Calculated properties

According to r2SCAN, hexagonal Cu$_3$Zn$_2$Si [P6$_3$/mmc] has a volume of the unit cell of 153.6 Å³, a number of atoms in the cell of 12 and a volume per atom of 12.80 Å³.

According to r2SCAN, rhombohedral Y$_3$Fe$_8$Ni [R$\bar{3}$m] has a volume of the unit cell (hexagonal axes, 36 atoms) of 561.6 Å³.

At the PET-OMat-S (machine-learned potential) level, hexagonal TaNbN$_2$ [P$\bar{6}$] shows a volume of the unit cell of 140.3 Å³ and a number of atoms in the cell of 12.

At the SevenNet-0 (machine-learned potential) level, rhombohedral NiAg$_2$Cu$_4$ [R3m] shows a volume of the unit cell (hexagonal axes, Z = 3) of 287.4 Å³ and a volume per atom of 13.69 Å³.

At the PBE+D3(BJ) level, In2TeSe [R3m] shows a volume of the unit cell (hexagonal axes) of 385.0 Å³ and a number of formula units Z of 3.

According to MACE-MPA-0 (machine-learned potential), orthorhombic GaInAsSb [Pmm2] has a volume of the unit cell of 119.2 Å³ and a number of formula units Z of 1.

At the PBE level, trigonal Zr$_2$VCN$_2$ [P$\bar{3}$m1] (remark: doubtful) shows a volume of the unit cell (Z = 1) of 67.75 Å³.

According to optB86b-vdW, beta-HfNBr [R-3m] has a volume of the unit cell (hexagonal axes) of 331.9 Å³, a number of atoms in the cell of 18 and a volume per atom of 18.44 Å³.

At the r2SCAN+U level, cubic Cs$_2$KUBr$_6$ [Fm$\bar{3}$m] shows a volume of the unit cell of 1733 Å³ and a number of atoms in the cell of 40.

At the r2SCAN+U level, orthorhombic Mn$_3$O$_2$F$_2$ [Imma] shows a volume of the unit cell of 360.1 Å³ and a number of formula units Z of 4.

At the HSE06 level, tetragonal YAgAu$_2$ [P4/mmm] shows a volume of the unit cell of 82.51 Å³ and a number of formula units Z of 1.

According to MACE-MPA-0+D3(BJ) (machine-learned potential), GaAl2P3 [C2221] has a volume of the unit cell of 484.7 Å³, a number of formula units Z of 4 and a volume per atom of 20.20 Å³.

At the PBEsol level, half-Heusler ZrPdSn shows a volume of the unit cell (12 atoms) of 251.0 Å³.

According to r2SCAN, orthorhombic CaAl$_2$Si$_2$O$_7$(OH)$_2$·H$_2$O [Pna2$_1$] has a volume of the unit cell (Z = 4) of 671.8 Å³.

At the PBE level, hexagonal LaZn$_5$ [P6/mmm] shows a volume of the unit cell of 111.6 Å³ and a number of formula units Z of 1.

At the SevenNet-l3i5 (machine-learned potential) level, trigonal Si$_4$CGe$_3$ [P3m1] shows a volume of the unit cell of 151.4 Å³, a number of atoms in the cell of 8 and a volume per atom of 18.92 Å³.

According to PET-OMat-S (machine-learned potential), orthorhombic NbWMo$_4$ [Cmm2] has a volume of the unit cell of 194.8 Å³, a number of formula units Z of 2 and a volume per atom of 16.23 Å³.

At the r2SCAN level, Sc2PSb [P4/mmm] shows a volume of the unit cell (4 atoms) of 88.92 Å³.

At the MACE-MPA-0 (machine-learned potential) level, NaCdAs [F-43m] shows a volume of the unit cell of 291.0 Å³ and a number of atoms in the cell of 12.

At the r2SCAN+rVV10 level, triclinic C$_{12}$H$_{36}$Br$_8$N$_6$O$_2$Pd$_3$ [P$\bar{1}$] shows a volume of the unit cell (Z = 1) of 718.2 Å³.

According to r2SCAN+U, monoclinic Fe$_3$Cr$_7$O$_{16}$ [Pm] has a volume of the unit cell (26 atoms) of 267.5 Å³.

According to HSE06, MgCdZn2S4 [I-42m] has a volume of the unit cell of 350.6 Å³, a number of formula units Z of 2 and a volume per atom of 21.91 Å³.

According to r2SCAN, monoclinic RuIrSb$_2$ [P2$_1$/c] has a volume of the unit cell (Z = 4) of 299.4 Å³.

According to r2SCAN+rVV10, LiBaNpTe3 [Cmcm] has a volume of the unit cell (Z = 4) of 799.4 Å³.